3R-GaSe was studied in HSE06+D3, where its unit cell volume (hexagonal axes, Z = 6) equals 284.5 Å³.